DFT results

At the DFT-r2SCAN level, tetragonal HfCuAu (#129) shows a cell volume (Z = 2) of 100.6 Å³.
According to DFT-r2SCAN, Sc2Hf4O11 (Amm2) has a cell volume (Z = 2) of 372.3 Å³.
At the revPBE level, L12 TaRh3 (#221) shows a cell volume of 59.64 Å³ and a number of atoms in the cell of 4.
At the DFT-r2SCAN level, tetragonal ZrTiPd2Si2 (#115) shows a cell volume of 106.1 Å³ and a number of formula units Z of 1.
According to DFT-r2SCAN, Zn3InN3 (R3m) has a cell volume (hexagonal axes) of 268.8 Å³ and a number of formula units Z of 3.
According to DFT-r2SCAN, cubic TcAl12 (#204) has a cell volume of 418.1 Å³ and a number of formula units Z of 2.
According to DFT-HSE06, orthorhombic Sc2AgGa3 (#25) has a cell volume (6 atoms) of 109.2 Å³.
At the DFT-PBEsol level, monoclinic BaSr4N2O2 (#12) shows a cell volume (18 atoms) of 380.4 Å³.